Simulation summary

* TaMoRuRh5 in Pmm2: r²SCAN volume of the unit cell (8 atoms) 114.3 Å³